Computed values

Calculations on Tl₂SiF₆ (Fm3̄m) with HSE06 yield a calculated least direct gap of 6.12 eV, a calculated band gap with spin-orbit coupling of 5.89 eV and a calculated least direct gap with spin-orbit coupling of 5.89 eV. Calculations on YNi5Al7 (Imm2) with r2SCAN (remark: metallic, and in good metals electrons carry most of the heat) yield a bulk over shear modulus of 1.53, a longitudinal sound speed of 7.06 km/s, a transverse sound speed of 4.18 km/s, a mean sound speed of 4.63 km/s, a Debye temperature of 575 K and a minimum lattice thermal conductivity of 1.5 W/(m K). With PET-MAD-S 1.6+D3(BJ) (machine-learned potential), we obtain for AuAgSiSSe₂ (P2₁) (remark: doubtful: it relaxed to a cell whose proportions differ from the given one's by over 8%) a lowest optical phonon at the zone centre (negative if imaginary) of 21.10 cm⁻¹. Calculations on In₂Th₃C (Cmmm) with r2SCAN yield a bulk modulus of 77 GPa. With PBEsol, we obtain for Cu₃KCsRbP₂ (R3m) (1/1 SL) a mean electronic relative permittivity of 7.308 and a long-wavelength refractive index (mean over directions) of 2.703. Calculations on SrAs₂Se₃S (P1) with HSE06 yield a calculated band gap of 1.8 eV. With r2SCAN+rVV10, we obtain for CdMgSe₂ (Cm) an electron mass (along b) of 0.17 m_e, an electron mass (along c) of 0.18 m_e and an electron mass (normal to the bc plane) of 0.19 m_e. With r2SCAN, we obtain for a neutral vacant Pt site in In₃Pt₂ (P3̄m1) (under platinum-rich conditions) a formation energy of 1.5 eV. Calculations on Mn₂Sc₆Sb (Immm) with r2SCAN yield a formation energy of -0.3 eV/atom. With PBEsol, we obtain for ZnMg₃S₄ (R3m) a volume of 22 Å³/atom. Calculations on φ-In₂Ag (-1.5% (110) biaxial strain) with HSE06 (remark: without LO-TO splitting) yield a highest zone-center phonon frequency of 188 cm-1. With HSE06@PBE, we obtain for a free-standing 2D crystal of BiSbTe₃ (P2₁/m) (2-layer slab) a calculated smallest direct gap of 0.872 eV.